{"compound": "InTeBr", "space_group": "P3m1", "method": "r2SCAN+rVV10", "unit cell volume [Å³]": 110.8, "number of formula units Z": 1, "volume per atom [Å³]": 36.92}
{"compound": "ScPt", "space_group": "P6_3/mmc", "method": "r²SCAN", "unit cell volume [Å³]": 80.00, "number of formula units Z": 2, "volume per atom [Å³]": 20.00}
{"compound": "In4NAs3", "space_group": "P3m1", "method": "SevenNet-l3i5 (machine-learned potential)", "cell volume (8 atoms) [Å³]": 206.0, "volume per atom [Å³]": 25.75}
{"compound": "Hf3TiC2S2", "space_group": "P3m1", "method": "GGA-PBEsol", "cell volume V [Å³]": 111.8, "number of formula units Z": 1}
{"compound": "HfZr3O8", "space_group": "R-3m", "method": "MACE-MPA-0 (machine-learned potential)", "cell volume (hexagonal axes) [Å³]": 406.8, "number of formula units Z": 3}
{"compound": "Mo3Se4TeS", "space_group": "Cm", "method": "r2SCAN+rVV10", "cell volume V [Å³]": 388.2, "number of formula units Z": 2}
{"compound": "Na2AgBr3", "space_group": "Immm", "method": "SevenNet-l3i5+D3(BJ) (machine-learned potential)", "volume of the conventional unit cell [Å³]": 299.4, "number of formula units Z": 2}
{"compound": "PtSe", "space_group": "P4_2/mmc", "method": "optB88-vdW", "volume of the unit cell (4 atoms) [Å³]": 89.95}
{"compound": "Na2In2SiS6", "space_group": "Cc", "method": "RPBE", "volume of the conventional unit cell (44 atoms) [Å³]": 1220, "volume per atom [Å³]": 27.73}
{"compound": "CuGaS2", "space_group": "Ima2", "method": "SevenNet-0 (machine-learned potential)", "volume of the conventional unit cell (32 atoms) [Å³]": 616.0}
{"compound": "Ni10SnSiSe4", "space_group": "Cmmm", "method": "rev-vdW-DF2", "unit-cell volume [Å³]": 472.5, "number of atoms in the cell": 32, "volume per atom [Å³]": 14.77}
{"compound": "Mg5ZnSSe5", "space_group": "R3", "method": "HSE06", "conventional cell volume (hexagonal axes, Z = 3) [Å³]": 904.0, "volume per atom [Å³]": 25.11}